alpha-MoB2 (P6/mmm) | SevenNet-l3i5 (machine-learned potential) | volume of the conventional unit cell (Z = 1): 26.65 Å³
InAlB2N4 (P3m1) | LDA | volume of the conventional unit cell: 71.87 Å³ | number of atoms in the cell: 8
In2B4As3N3 (P3m1) | r2SCAN+SOC | volume of the conventional unit cell (Z = 1): 149.5 Å³ | volume per atom: 12.46 Å³
In2AlP2As (Cm) | PBEsol | volume of the conventional unit cell: 293.1 Å³ | number of atoms in the cell: 12 | volume per atom: 24.42 Å³